Calculated properties

Q: What does r2SCAN meta-GGA give for tetragonal NiCu₄Zn₄ (I4/mmm, No. 139)?
A: The distance to the convex hull is 30 meV atom⁻¹, the energy of cohesion is 3.01 eV per atom, the N(E_F) is 0.34 per eV per atom, the Sommerfeld parameter γ from the bare DOS at E_F is 7.29 mJ/(mol K²) and the theoretical density is 8.72 g cm⁻³.

Q: What does r2SCAN+rVV10 give for monoclinic BiSn₄S₇ (Cm, No. 8)?
A: The distance to the convex hull is 54 meV atom⁻¹, the energy of cohesion is 3.62 eV per atom, the N(E_F) is 0.33 per eV per atom, the Sommerfeld parameter γ from the bare DOS at E_F is 9.2 mJ/(mol K²), the theoretical density is 5.18 g cm⁻³ and the formation energy with SOC is -0.424 eV per atom.

Q: What does r2SCAN meta-GGA give for tetragonal Y₂ScGaO (P4/mmm, No. 123)?
A: The distance to the convex hull is 109 meV atom⁻¹, the energy of cohesion is 5.15 eV per atom, the N(E_F) is 0.69 per eV per atom, the Sommerfeld parameter γ from the bare DOS at E_F is 8.15 mJ/(mol K²) and the theoretical density is 5.32 g cm⁻³.

Q: What does r2SCAN meta-GGA give for orthorhombic RhPd₂PtGe₂ (Pmc2₁, No. 26)?
A: The distance to the convex hull is 20 meV atom⁻¹, the energy of cohesion is 5.01 eV per atom, the N(E_F) is 0.24 per eV per atom, the Sommerfeld parameter γ from the bare DOS at E_F is 3.42 mJ/(mol K²), the theoretical density is 12.2 g cm⁻³ and the formation energy with SOC is -0.481 eV per atom.

Q: What does r2SCAN meta-GGA give for cubic MnCu₃ (Pm3̄m, No. 221)?
A: The distance to the convex hull is 51 meV atom⁻¹, the energy of cohesion is 3.72 eV per atom, the N(E_F) is 0.45 per eV per atom, the Sommerfeld parameter γ from the bare DOS at E_F is 4.24 mJ/(mol K²) and the theoretical density is 8.23 g cm⁻³.

Task: estimate the r2SCAN meta-GGA result for orthorhombic BaAgO₂ (Cmcm, No. 63).
Answer: distance to the convex hull 52 meV atom⁻¹, energy of cohesion 4.22 eV per atom, N(E_F) 0.16 per eV per atom, Sommerfeld parameter γ from the bare DOS at E_F 1.48 mJ/(mol K²) and theoretical density 6.36 g cm⁻³

Q: What does r2SCAN meta-GGA give for rhombohedral La₃CoIn (R3̄c, No. 167)?
A: The distance to the convex hull is 38 meV atom⁻¹, the energy of cohesion is 4.08 eV per atom, the N(E_F) is 0.84 per eV per atom, the Sommerfeld parameter γ from the bare DOS at E_F is 9.85 mJ/(mol K²) and the theoretical density is 6.59 g cm⁻³.

Task: estimate the r2SCAN meta-GGA result for tetragonal YTi₂Pd₉ (P4/mmm, No. 123).
Answer: distance to the convex hull 0.0 meV atom⁻¹, energy of cohesion 4.94 eV per atom, N(E_F) 0.14 per eV per atom, Sommerfeld parameter γ from the bare DOS at E_F 4.1 mJ/(mol K²) and theoretical density 10.18 g cm⁻³

Q: What does r2SCAN meta-GGA give for orthorhombic LaCo₂Al₁₀ (Cmcm, No. 63)?
A: The distance to the convex hull is 24 meV atom⁻¹, the energy of cohesion is 4.15 eV per atom, the N(E_F) is 0.32 per eV per atom, the Sommerfeld parameter γ from the bare DOS at E_F is 9.9 mJ/(mol K²) and the theoretical density is 4.28 g cm⁻³.

Q: What does r2SCAN meta-GGA give for CaNi2P2 (P-3m1)?
A: The distance to the convex hull is 80 meV atom⁻¹, the energy of cohesion is 4.48 eV per atom, the N(E_F) is 0.54 per eV per atom, the Sommerfeld parameter γ from the bare DOS at E_F is 6.40 mJ/(mol K²) and the theoretical density is 4.54 g cm⁻³.

Q: What does r2SCAN meta-GGA give for TlCuMnS3 (P21/m)?
A: The distance to the convex hull is 38 meV atom⁻¹, the energy of cohesion is 3.59 eV per atom, the N(E_F) is 0.32 per eV per atom, the Sommerfeld parameter γ from the bare DOS at E_F is 4.44 mJ/(mol K²), the theoretical density is 5.69 g cm⁻³ and the formation energy with SOC is -0.555 eV per atom.

Task: estimate the r2SCAN meta-GGA result for Sr3La (P-6m2).
Answer: distance to the convex hull 47 meV atom⁻¹, energy of cohesion 2.28 eV per atom, N(E_F) 0.40 per eV per atom, Sommerfeld parameter γ from the bare DOS at E_F 3.80 mJ/(mol K²) and theoretical density 3.27 g cm⁻³

Task: estimate the r2SCAN meta-GGA result for trigonal Mg₃Pt₂Zn₄ (P3̄m1, No. 164).
Answer: distance to the convex hull 103 meV atom⁻¹, energy of cohesion 2.93 eV per atom, N(E_F) 0.24 per eV per atom, Sommerfeld parameter γ from the bare DOS at E_F 5.13 mJ/(mol K²), theoretical density 8.81 g cm⁻³ and formation energy with SOC -0.435 eV per atom

Task: estimate the r2SCAN meta-GGA result for Y12Co6Ge (Im-3).
Answer: distance to the convex hull 42 meV atom⁻¹, energy of cohesion 4.46 eV per atom, N(E_F) 0.50 per eV per atom, Sommerfeld parameter γ from the bare DOS at E_F 22.6 mJ/(mol K²) and theoretical density 5.50 g cm⁻³

Task: estimate the r2SCAN meta-GGA result for monoclinic Zr₂Cr₃Fe (C2/m, No. 12).
Answer: distance to the convex hull 124 meV atom⁻¹, energy of cohesion 4.34 eV per atom, N(E_F) 0.67 per eV per atom, Sommerfeld parameter γ from the bare DOS at E_F 9.48 mJ/(mol K²) and theoretical density 6.72 g cm⁻³

Task: estimate the r2SCAN+rVV10 result for tetragonal FrKTe₄ (P4/mmm, No. 123).
Answer: distance to the convex hull 65 meV atom⁻¹, N(E_F) 0.27 per eV per atom, Sommerfeld parameter γ from the bare DOS at E_F 3.84 mJ/(mol K²), theoretical density 5.30 g cm⁻³ and formation energy with SOC -0.666 eV per atom

Task: estimate the r2SCAN meta-GGA result for tetragonal CeAuAsO (P4/nmm, No. 129).
Answer: distance to the convex hull 42 meV atom⁻¹, energy of cohesion 5.12 eV per atom, N(E_F) 0.42 per eV per atom, Sommerfeld parameter γ from the bare DOS at E_F 4.00 mJ/(mol K²), theoretical density 9.99 g cm⁻³ and formation energy with SOC -1.847 eV per atom

Task: estimate the r2SCAN meta-GGA result for Ba2Pd3Si5 (Ibam).
Answer: distance to the convex hull 61 meV atom⁻¹, energy of cohesion 4.56 eV per atom, N(E_F) 0.40 per eV per atom, Sommerfeld parameter γ from the bare DOS at E_F 9.5 mJ/(mol K²) and theoretical density 6.14 g cm⁻³

Q: What does r2SCAN meta-GGA give for orthorhombic ZrTi₂Bi (Cmcm, No. 63)?
A: The distance to the convex hull is 0.0 meV atom⁻¹, the energy of cohesion is 4.65 eV per atom, the N(E_F) is 0.50 per eV per atom, the Sommerfeld parameter γ from the bare DOS at E_F is 4.72 mJ/(mol K²), the theoretical density is 7.86 g cm⁻³ and the formation energy with SOC is -0.295 eV per atom.

Q: What does r2SCAN meta-GGA give for orthorhombic Ho₂Ni₂Al (Immm, No. 71)?
A: The distance to the convex hull is 0.0 meV atom⁻¹, the N(E_F) is 0.55 per eV per atom, the Sommerfeld parameter γ from the bare DOS at E_F is 6.50 mJ/(mol K²) and the theoretical density is 8.66 g cm⁻³.

Q: What does r2SCAN meta-GGA give for ZrTa5C6 (C2/m)?
A: The distance to the convex hull is 1 meV atom⁻¹, the energy of cohesion is 8.35 eV per atom, the N(E_F) is 0.30 per eV per atom, the Sommerfeld parameter γ from the bare DOS at E_F is 8.4 mJ/(mol K²), the theoretical density is 12.99 g cm⁻³ and the formation energy with SOC is -0.749 eV per atom.

Task: estimate the r2SCAN meta-GGA result for tetragonal FeRu₄Zn₂Ge (P4/mmm, No. 123).
Answer: distance to the convex hull 101 meV atom⁻¹, energy of cohesion 4.66 eV per atom, N(E_F) 0.90 per eV per atom, Sommerfeld parameter γ from the bare DOS at E_F 16.96 mJ/(mol K²) and theoretical density 10.46 g cm⁻³

Q: What does r2SCAN meta-GGA give for tetragonal Sc₆ZrSn (P4/mmm, No. 123)?
A: The distance to the convex hull is 95 meV atom⁻¹, the energy of cohesion is 4.30 eV per atom, the N(E_F) is 0.88 per eV per atom, the Sommerfeld parameter γ from the bare DOS at E_F is 16.56 mJ/(mol K²), the theoretical density is 4.17 g cm⁻³ and the formation energy with SOC is -0.163 eV per atom.

Task: estimate the r2SCAN meta-GGA result for ScNbB4 (P6/mmm).
Answer: distance to the convex hull 28 meV atom⁻¹, energy of cohesion 6.81 eV per atom, N(E_F) 0.15 per eV per atom, Sommerfeld parameter γ from the bare DOS at E_F 2.10 mJ/(mol K²) and theoretical density 5.27 g cm⁻³

Q: What does r2SCAN meta-GGA give for Pd14PtBi (Amm2)?
A: The distance to the convex hull is 40 meV atom⁻¹, the energy of cohesion is 4.13 eV per atom, the N(E_F) is 1.34 per eV per atom, the Sommerfeld parameter γ from the bare DOS at E_F is 50.6 mJ/(mol K²), the theoretical density is 12.66 g cm⁻³ and the formation energy with SOC is -0.027 eV per atom.

Q: What does r2SCAN meta-GGA give for monoclinic HfTiNb₂C₄ (P2/m, No. 10)?
A: The distance to the convex hull is 20 meV atom⁻¹, the energy of cohesion is 7.64 eV per atom, the N(E_F) is 0.31 per eV per atom, the Sommerfeld parameter γ from the bare DOS at E_F is 5.76 mJ/(mol K²), the theoretical density is 8.46 g cm⁻³ and the formation energy with SOC is -0.844 eV per atom.

Task: estimate the r2SCAN meta-GGA result for MgAg2Ga4 (Imm2).
Answer: distance to the convex hull 133 meV atom⁻¹, energy of cohesion 2.63 eV per atom, N(E_F) 0.36 per eV per atom, Sommerfeld parameter γ from the bare DOS at E_F 5.88 mJ/(mol K²) and theoretical density 6.60 g cm⁻³

Task: estimate the r2SCAN meta-GGA result for orthorhombic Ni₅Al₃Ge₂ (Cmcm, No. 63).
Answer: distance to the convex hull 39 meV atom⁻¹, energy of cohesion 4.65 eV per atom, N(E_F) 0.34 per eV per atom, Sommerfeld parameter γ from the bare DOS at E_F 8.1 mJ/(mol K²) and theoretical density 6.81 g cm⁻³

Task: estimate the r2SCAN meta-GGA result for tetragonal Cu₄Au₄Ga (I4/mmm, No. 139).
Answer: distance to the convex hull 59 meV atom⁻¹, energy of cohesion 3.60 eV per atom, N(E_F) 0.30 per eV per atom, Sommerfeld parameter γ from the bare DOS at E_F 6.30 mJ/(mol K²), theoretical density 13.93 g cm⁻³ and formation energy with SOC -0.039 eV per atom

Task: estimate the r2SCAN meta-GGA result for tetragonal ScHf₃Pt₁₂ (P4/mmm, No. 123).
Answer: distance to the convex hull 0.0 meV atom⁻¹, energy of cohesion 6.86 eV per atom, N(E_F) 0.27 per eV per atom, Sommerfeld parameter γ from the bare DOS at E_F 10.2 mJ/(mol K²), theoretical density 18.96 g cm⁻³ and formation energy with SOC -1.126 eV per atom

Q: What does r2SCAN meta-GGA give for tetragonal TiVIn₂ (P4/mmm, No. 123)?
A: The distance to the convex hull is 54 meV atom⁻¹, the energy of cohesion is 3.68 eV per atom, the N(E_F) is 0.61 per eV per atom, the Sommerfeld parameter γ from the bare DOS at E_F is 5.76 mJ/(mol K²) and the theoretical density is 7.24 g cm⁻³.

Q: What does r2SCAN meta-GGA give for Pd4P (Pm)?
A: The distance to the convex hull is 18 meV atom⁻¹, the energy of cohesion is 4.37 eV per atom, the N(E_F) is 0.35 per eV per atom, the Sommerfeld parameter γ from the bare DOS at E_F is 4.05 mJ/(mol K²) and the theoretical density is 10.23 g cm⁻³.
When Pd4P (amorphous) is measured, the density is 10.22 g/cm³.